DFT results

PBEsol gives MgCdZnS3 in Imm2 a unit cell volume of 264.7 Å³ and a number of formula units Z of 2.
PBEsol predicts that BaCaTi2O6 in Pm has a cell volume of 120.8 Å³, a number of formula units Z of 1 and a volume per atom of 12.08 Å³.
r2SCAN predicts that KLiRu2O8 in C2/m has a volume of the conventional unit cell (24 atoms) of 375.8 Å³ and a volume per atom of 15.66 Å³.
r²SCAN+D3(BJ) gives GaSe in P63/mmc a conventional cell volume of 96.84 Å³ and a number of atoms in the cell of 4.
r²SCAN+U gives orthorhombic BaCrMnO6 in Pmc2_1, orthorhombic a volume of the conventional unit cell of 1015 Å³ and a number of formula units Z of 8.
r2SCAN predicts that rhombohedral Co8Hf3Mn in R3m, rhombohedral has a unit cell volume (hexagonal axes, 36 atoms) of 476.6 Å³.
PBEsol gives orthorhombic CuIr3Zn4 in Fmmm, orthorhombic (remark: doubtful: it relaxed to a cell whose proportions differ from the given one's by over 8%) a unit cell volume of 420.2 Å³, a number of formula units Z of 4 and a volume per atom of 13.13 Å³.
r2SCAN predicts that Fe3Co3Si2 in P-4m2 has a conventional cell volume (8 atoms) of 86.80 Å³.
r2SCAN predicts that cubic MgPtRhZr in F-43m, cubic has a conventional cell volume (16 atoms) of 267.5 Å³.
PET-OMat-S (machine-learned potential) predicts that Sr6TiMnSn2O14 in Amm2 has a volume of the conventional unit cell (48 atoms) of 664.9 Å³.
r2SCAN predicts that monoclinic La2MoO12Sb2W in P2_1, monoclinic has a unit-cell volume of 544.7 Å³ and a number of formula units Z of 2.
PET-MAD-S 1.6 (machine-learned potential) gives cubic Pb2SSe in Fd-3m, cubic a unit-cell volume of 1801 Å³, a number of formula units Z of 16 and a volume per atom of 28.13 Å³.
PET-OMAD-S (machine-learned potential) predicts that Pb5SnSe6 in P-3m1 has a cell volume V (12 atoms) of 337.1 Å³ and a volume per atom of 28.09 Å³.
HSE06 gives wurtzite-derived N2SiZn a cell volume V of 164.6 Å³, a number of formula units Z of 4 and a volume per atom of 10.29 Å³.
r2SCAN gives SrIF in P4/nmm a volume of the unit cell of 166.4 Å³ and a number of formula units Z of 2.
SevenNet-l3i5 (machine-learned potential) predicts that trigonal Ge2Pt2Rh in P-3m1, trigonal has a unit-cell volume of 82.53 Å³, a number of formula units Z of 1 and a volume per atom of 16.51 Å³.